First-principles data

Compound; Space group; Case; Theory; Remark; Result
B2 TlCl; -; -; an optimally tuned hybrid (PBE-based, with a spin-orbit correction); -; calculated smallest vertical gap minus fundamental gap at the optimally tuned hybrid level 0.34 eV
InSeI; R3m; -; an optimally tuned hybrid (PBE-based, with a spin-orbit correction); -; calculated smallest vertical gap minus fundamental gap at the optimally tuned hybrid level 0.00 eV
Li2SbAs; P212121; -; an optimally tuned hybrid (PBE-based, with a spin-orbit correction); -; calculated smallest vertical gap minus fundamental gap at the optimally tuned hybrid level 0.07 eV
TbNaS2; R-3m; permittivity: PBEsol; an optimally tuned hybrid (PBE-based, from PBEsol's permittivity); 4f levels left out; "calculated smallest vertical gap minus fundamental gap at the optimally tuned hybrid level 0.90 eV; tuned fraction of short-range exact exchange 34.2 %; position variance ⟨r²⟩ − ⟨r⟩² of the tuning Wannier function 2.25 Å²"
ZrCuCsS3; Cmcm; -; an optimally tuned hybrid (PBE-based, with a spin-orbit correction); -; calculated smallest vertical gap minus fundamental gap at the optimally tuned hybrid level 0.00 eV
TaSr2TlO6; P2_1/c; -; an optimally tuned hybrid (PBE-based, with a spin-orbit correction); -; calculated smallest vertical gap minus fundamental gap at the optimally tuned hybrid level 0.41 eV
TlBiMo2O8; Pccm; -; an optimally tuned hybrid (PBE-based, with a spin-orbit correction); -; calculated smallest vertical gap minus fundamental gap at the optimally tuned hybrid level 0.00 eV
PON; P212121; -; an optimally tuned hybrid (PBE-based); -; "calculated smallest vertical gap minus fundamental gap at the optimally tuned hybrid level 0.00 eV; tuned fraction of short-range exact exchange 33.3 %; position variance ⟨r²⟩ − ⟨r⟩² of the tuning Wannier function 1.47 Å²"
CsTlO2; R-3m; -; an optimally tuned hybrid (PBE-based, with a spin-orbit correction); -; calculated smallest vertical gap minus fundamental gap at the optimally tuned hybrid level 0.13 eV
CuLi5S3; P3m1; -; an optimally tuned hybrid (PBE-based, with a spin-orbit correction); -; calculated smallest vertical gap minus fundamental gap at the optimally tuned hybrid level 0.12 eV
PbCa3Se4; I4/mmm; -; an optimally tuned hybrid (PBE-based, with a spin-orbit correction); -; calculated smallest vertical gap minus fundamental gap at the optimally tuned hybrid level 0.00 eV
AlInCdSe4; I-4; -; an optimally tuned hybrid (PBE-based, with a spin-orbit correction); -; calculated smallest vertical gap minus fundamental gap at the optimally tuned hybrid level 0.00 eV